First-principles data

compound & symmetry & system & functional & remark & result \\
\hline
NiBaGe$_2$ & R$\bar{3}$m, #166 & (10$\bar{1}$0) surface plane, film thickness 11.7 Å & r2SCAN & - & average distance from each atom to its closest neighbor 2.617 Å; vertical distance between the film's topmost and bottommost nuclei 10.92 Å; shortest interatomic distance d$_{min}$ 2.278 Å \\
Bi$_2$Sn$_9$Ba$_3$ & Immm, #71 & - & r2SCAN & - & CIELAB lightness L* 84; a* value 0.00; CIELAB b* -1; CIE 1976 a,b chroma 1 \\
Al$_3$Ga$_4$Ag$_2$ & C2/m, #12 & - & r2SCAN & - & imaginary part of the interband dielectric function at 3 eV 14; imaginary part of the interband dielectric function at 5 eV 2.7 \\
Cr$_2$HfN & P4/nmm, #129 & - & MACE-MPA-0 (machine-learned potential) & without LO-TO splitting & top zone-centre optical mode 563 cm-1 \\
Al$_3$FeNbSc & R$\bar{3}$m, #166 & (01$\bar{1}$2) surface plane & r2SCAN & - & γ$_{surf}$ 1.81 J m⁻² \\
InTa3N4 & Pm-3m & - & r2SCAN & - & second-highest principal plasma energy divided by the highest 1; planar-surface α$_s$ 14 %; daylight transmittance at a film thickness of 10 nm 48 %; LSPR quality factor −ε′/ε″ (λ = 800 nm) 3.86; reflectance at 800 nm 92 %; reflectance contrast between polarisations at 800 nm 0 points \\
BaMnAs$_2$O$_8$ & C2/m, #12 & - & r2SCAN+U & - & shear modulus of elasticity 45 GPa; E 109 GPa \\
CuAgSb & P4/nmm, #129 & - & PBEsol & - & near-Fermi-level density of states (DOS, window half-width ≈ 0.4 eV) 0.300 states/eV per atom \\
amorphous Sb35Ge7Se58 & - & - & r2SCAN+rVV10 & a learned potential made the glass; this method failed its lab check; its conductivities tend to be low & Allen-Feldman thermal conductivity at 100 K 0.146 W/(m K); Allen-Feldman thermal conductivity at 150 K 0.156 W/(m K); Allen-Feldman thermal conductivity at 200 K 0.160 W/(m K); Allen-Feldman thermal conductivity at 250 K 0.162 W/(m K); Allen-Feldman thermal conductivity at 400 K 0.164 W/(m K); Allen-Feldman thermal conductivity at 500 K 0.164 W/(m K) \\
Bi$_{10}$O$_{24}$Se$_3$ & C2, #5 & holes & HSE06 + SOC & The holes are so heavy that they may hop rather than move in bands, which the calculation assumes & thermoelectric power (TEP) at room temperature with doping of 1e+18 per cubic centimetre 720 μV/K; thermoelectric power (TEP) at room temperature with doping of 1e+19 per cubic centimetre 522 μV/K; thermoelectric power (TEP) at room temperature with doping of 1e+20 per cubic centimetre 322 μV/K; thermoelectric power (TEP) at room temperature with doping of 1e+21 per cubic centimetre 113 μV/K \\
Pt$_9$Cr$_2$Ge & P4/mmm, #123 & - & r2SCAN & - & main component V$_{zz}$ of the EFG tensor at Ge 0.23 ×10²¹ V/m²; Ge-site field-gradient asymmetry parameter 0.00; abs(C$_Q$) for Ge 1.08 MHz; highest ν$_{NQR}$(Ge) 0.181 MHz \\
VTi$_4$ & I4/m, #87 & - & PBEsol & - & computed energy gap 0.00 eV \\
IrSiTe & P2$_1$/c, #14 & (010) surface plane, terminated by Si over Te, from the bulk band edges & r2SCAN & - & surface electron affinity (EA) 4.39 eV \\
Mg2Pt3Ge2 & R3m & - & r2SCAN & - & average volume per atom 16.6 Å^3/atom \\
Tl2BaCr2O8 & R-3m & - & r2SCAN & - & in-plane electron effective mass m*$_{ab}$ 6.2 m₀; electron effective mass along [001] 12 m₀ \\
Cs3Co2F9 & C2/c & - & r2SCAN+U & - & Co–F nearest-neighbor distance 1.83 Å; Cs–F nearest-neighbor distance 3.07 Å \\
LiCsSiP$_2$ & C2/m, #12 & - & r2SCAN+rVV10 & - & formation enthalpy -0.58 eV atom⁻¹ \\
TaNdNaKO$_5$ & P4/nmm, #129 & substitutional F on the O site, on the 8j site with fractional coordinates 0.02, 0.02, 0.67 & r2SCAN with HSE06 band edges & further charges may be stable & FWHM at room temperature of the luminescence from hole capture by a centre of charge 0 0.78 eV \\
Y6OsCl10 & P-1 & - & r2SCAN+rVV10 & - & electron occupation of the 4d subshell per yttrium atom 1.7; occupied Y 4d band center relative to the valence band maximum -3.48 eV; electron occupation of the 5d subshell per osmium atom 7.1; occupied Os 5d band center relative to the valence band maximum -2.35 eV; electron occupation of the 3p subshell per chlorine atom 5.4; occupied Cl 3p band center relative to the valence band maximum -5.89 eV \\
SrAl$_2$O$_7$B$_2$ & R$\bar{3}$c, #167 & conduction electrons & HSE06 + SOC & - & peak thermoelectric power factor per relaxation time at room temperature 3.1 ×10¹⁰ W/(m K² s); peak thermoelectric power factor per relaxation time at 600 K 7.9 ×10¹⁰ W/(m K² s); peak thermoelectric power factor per relaxation time at 900 K 14 ×10¹⁰ W/(m K² s) \\
Ru3Sn7 & Im-3m & - & rVV10 & - & formation enthalpy -0.13 eV atom⁻¹ \\
Fm-3m Cs2SnCl6(100) on Pnna GeAsSe(001) & - & - & r2SCAN+rVV10 & - & interfacial work of separation 0.16 J m⁻²; shortest interatomic distance across the interface 3.47 Å; interface dipole potential step ΔV -0.38 eV \\
Rh$_3$ZrSc$_2$ & P4/mmm, #123 & - & r2SCAN & - & avg. Bader charge (Sc) 1.58 e; avg. Bader charge (Zr) 1.62 e; avg. Bader charge (Rh) -1.59 e \\
Ba8HfTi7O24 & I4mm & - & r2SCAN & has imaginary modes; without LO-TO splitting & top zone-centre optical mode 802 cm-1 \\